Calculated properties

formula & symmetry & functional & result \\
\hline
RuIr2Si2 & P-3m1 & PBEsol+DMFT & electronic heat capacity coefficient γ 7.030 mJ/(mol K²) \\
YNi$_4$Ga$_8$ & #139 & r²SCAN & energy above hull 63 meV/atom; cohesive energy 3.94 eV/atom; states at Fermi level 0.32 per eV per atom; unenhanced Sommerfeld coefficient 9.9 mJ/(mol K²); density 7.94 g/cm³ \\
La4Mg & I4/mmm & r²SCAN & energy above hull 0.0 meV/atom; cohesive energy 3.55 eV/atom; states at Fermi level 0.90 per eV per atom; unenhanced Sommerfeld coefficient 10.60 mJ/(mol K²); density 5.38 g/cm³ \\
Ti$_3$TaTe$_8$ & #166 & r2SCAN+rVV10 & energy above hull 16 meV/atom; cohesive energy 4.31 eV/atom; states at Fermi level 0.42 per eV per atom; unenhanced Sommerfeld coefficient 12.0 mJ/(mol K²); density 6.62 g/cm³; formation energy with spin-orbit coupling -0.709 eV/atom \\